First-principles data

Calculations on the (20-25) surface of Y2MnCo3 in R-3m with r2SCAN yield a work function φ of 3.13 eV.
Calculations on AgCuAl2Te4 in I-42m with LAK (remark: doubtful: it includes the strain energy of another functional's geometry) yield a ΔH_f of -0.39 eV atom⁻¹.